Formula	Symmetry	Case	Theory	Remark	Result
HfZrPd2Cu2In2	P-4m2	-	DFT (r2SCAN)	-	atomic volume 17.0 A^3/atom
La3NiAlS7	P6_3	-	DFT (r2SCAN)	-	VB1–VB2 splitting in the spin channel of the VBM 0.00 eV
(11-23) huntite-type holmium aluminium borate surface	-	outermost layer O (out of Al2BO), subsurface a half-occupied layer of B, Ho, a half-occupied layer of O, O, O (out of 3 O), AlBO (out of Al2BO), 2 O, a half-occupied layer of O and Al, from the bulk band edges	DFT (r2SCAN)	4f levels left out	surface electron affinity χ 1.25 eV
La2Hf2O5Se2	I4/mmm	-	DFT (PBEsol)	-	lowest zone-centre optic mode frequency (negative when imaginary) 44.63 1/cm
B18H16S2	P2_1/c	-	r²SCAN+rVV10	-	⟨V_Bader⟩(B) 6.8 Å3; ⟨V_Bader⟩(H) 11.6 Å3; ⟨V_Bader⟩(S) 25.5 Å3
BaHgBr4	I4_1/a	-	r²SCAN+rVV10 shifted to the HSE06 gap	-	long-wavelength refractive index 1.95; ε_∞ 3.81; refractive index at 589 nm 2.03; static electronic birefringence 0.040; birefringence at 589 nm 0.049; Abbe no. 16
Mg5SeS4	I4/mmm	Mg-site vacancy (V_Mg), 2a site at x = 0, y = 0, z = 0, growth conditions giving the lowest defect formation energy	r²SCAN with HSE06 band edges	-	formation energy E_f of the defect with charge +2 for a Fermi level at the top of the valence band 0.75 eV; formation energy E_f of the defect with charge -1 for a Fermi level at the top of the valence band 2.81 eV; formation energy E_f of the defect with charge -2 for a Fermi level at the top of the valence band 3.92 eV
Ba4SbPO	I4mm	-	r²SCAN+rVV10	-	rate of change of the band gap with pressure -42.4 meV/GPa; calculated ∂E_g/∂(ln V) 1.70 eV; calculated V(∂E_g^dir/∂V) 1.70 eV; bulk modulus B 39.9 GPa
Rb3K3HgF8	R-3m	-	r²SCAN shifted to the HSE06 gap	-	long-wavelength refractive index 1.43; ε_∞ 2.06; refractive index at 589 nm 1.44; static electronic birefringence 0.001; birefringence at 589 nm 0.001; Abbe no. 65
In2SnTe4	P-42m	-	r²SCAN+rVV10 shifted to the HSE06 gap	-	RI at 589 nm (polarization ⊥ c) 3.14; real part of the refractive index for E ∥ c at 589 nm 3.79
Mn2GeSe4 olivine	-	-	DFT (r2SCAN)	-	largest sphere-integrated spin magnetic moment 4.40 Bohr magnetons; splitting between spin-up and spin-down bands averaged over the top 1 eV of filled states 0.021 eV; splitting between spin-up and spin-down bands averaged over the bottom 1 eV of empty states 0.021 eV; E(best non-AM order) − E(best AM order) 2.9 meV per magnetic atom
LuBiO2	R-3m	-	DFT (PBEsol)	-	E_form -2.45 eV per atom